Simulation summary

ZnBe<sub>2</sub>N<sub>2</sub> (space group Pnma, orthorhombic) by r2SCAN meta-GGA => density ρ 4.54 g/cm^3, atomization energy per atom 4.47 eV atom⁻¹
ordered In<sub>0.25</sub>Al<sub>0.75</sub>BO<sub>3</sub> (space group R32, rhombohedral) by r2SCAN meta-GGA => density ρ 4.07 g/cm^3, energy above the convex hull of competing phases 9 meV/atom, atomization energy per atom 6.36 eV atom⁻¹
L10 PtHg by r2SCAN meta-GGA => density ρ 18.67 g/cm^3, energy above the convex hull of competing phases 84 meV/atom, atomization energy per atom 3.08 eV atom⁻¹, total DOS at the Fermi energy 0.24 per eV per atom
Cu7S6 (space group R-3m) by r2SCAN meta-GGA => density ρ 5.09 g/cm^3, atomization energy per atom 3.68 eV atom⁻¹, total DOS at the Fermi energy 0.475 per eV per atom
ordered GeTe<sub>0.5</sub>Se<sub>0.5</sub> (space group R3m, rhombohedral) by r²SCAN+rVV10 => density ρ 5.59 g/cm^3, energy above the convex hull of competing phases 17 meV/atom, atomization energy per atom 3.46 eV atom⁻¹
Sc<sub>7</sub>Os<sub>2</sub>Te<sub>2</sub> (space group Imm2, orthorhombic) by r2SCAN meta-GGA => density ρ 6.50 g/cm^3, energy above the convex hull of competing phases 10 meV/atom, atomization energy per atom 5.18 eV atom⁻¹, total DOS at the Fermi energy 0.48 per eV per atom
double hexagonal close-packed Nd by r2SCAN meta-GGA => density ρ 6.73 g/cm^3, energy above the convex hull of competing phases 0 meV/atom; vs experiment: density 7.007 g/cm³ (α, hexagonal, 293 K)
Ba<sub>2</sub>FeNbO<sub>6</sub> (space group Fm-3m, cubic) by r²SCAN+U => density ρ 6.44 g/cm^3, energy above the convex hull of competing phases -47 meV/atom
LaIr<sub>2</sub>Ge<sub>2</sub> (space group I4/mmm, tetragonal) by r2SCAN meta-GGA => density ρ 11.80 g/cm^3, energy above the convex hull of competing phases 11 meV/atom, total DOS at the Fermi energy 0.32 per eV per atom
ordered Na<sub>0.5</sub>Li<sub>2.5</sub>Sn (space group R3m, rhombohedral) by DFT (PBEsol) => density ρ 3.23 g/cm^3, total DOS at the Fermi energy 0.37 per eV per atom
Ca<sub>2</sub>MnSbO<sub>6</sub> (space group P-1, triclinic) by r²SCAN+U+rVV10 => density ρ 5.04 g/cm^3, energy above the convex hull of competing phases -15 meV/atom
Nb2CoRhB2 (space group Pmc21, No. 26) by r2SCAN meta-GGA => density ρ 8.79 g/cm^3, atomization energy per atom 6.45 eV atom⁻¹, total DOS at the Fermi energy 0.64 per eV per atom